Simulation summary

| formula | symmetry | functional | magnetic moment [μB per formula unit] |
|---|---|---|---|
| La5Pb3I | P6_3/mcm, hexagonal | GGA-PBE | 1.79 |